First-principles data

Formula  Symmetry  Method  Result
Th3SeS2  P-3m1, #164  r2SCAN, harmonic  ratio of the lowest phonon gap's upper edge to its lower (1 if there is no gap) by r2SCAN 1.74; zero-point energy by r2SCAN 30.6 meV per atom; vibrational entropy at 298 K by r2SCAN 219.6 J/(mol K)
full-Heusler Ba2AuSb  -  r2SCAN+rVV10, harmonic, at constant volume  harmonic heat capacity at 298 K by r2SCAN 98.8 J/(mol K)